Calculated properties

| formula | space group | functional | result |
|---|---|---|---|
| CuP4S3Br | Cmce, #64 | r2SCAN+rVV10 | electric field gradient V_zz at Cu -1.19 ×10²¹ V/m²; Cu quadrupolar asymmetry parameter η_Q 0.82; absolute value of the nuclear quadrupole coupling constant of copper 6.34 MHz; Cu NQR frequency ν_NQR (highest line) 3.50 MHz; electric field gradient V_zz at Br 18.4 ×10²¹ V/m²; Br quadrupolar asymmetry parameter η_Q 0.80 |
| lanthanum rhodium iridium germanide LaRhIrGe2 | I-4m2, #119 | r2SCAN meta-GGA | electric field gradient V_zz at La -6.93 ×10²¹ V/m²; La quadrupolar asymmetry parameter η_Q 0.00; absolute value of the nuclear quadrupole coupling constant of lanthanum 34.5 MHz; La NQR frequency ν_NQR (highest line) 7.40 MHz; electric field gradient V_zz at Rh -3.94 ×10²¹ V/m²; Rh quadrupolar asymmetry parameter η_Q 0.00 |
| C10H24N2O4 | C2/m, #12 | r2SCAN+rVV10 | electric field gradient V_zz at O -12.9 ×10²¹ V/m²; O quadrupolar asymmetry parameter η_Q 0.42; absolute value of the nuclear quadrupole coupling constant of oxygen 7.98 MHz; O NQR frequency ν_NQR (highest line) 2.32 MHz; electric field gradient V_zz at N 2.42 ×10²¹ V/m²; N quadrupolar asymmetry parameter η_Q 0.05 |
| Ca-La-Mg compound CaLa5Mg6 | Cmmm, #65 | r2SCAN meta-GGA | electric field gradient V_zz at Ca -0.38 ×10²¹ V/m²; Ca quadrupolar asymmetry parameter η_Q 0.75; absolute value of the nuclear quadrupole coupling constant of calcium 0.377 MHz; Ca NQR frequency ν_NQR (highest line) 0.076 MHz |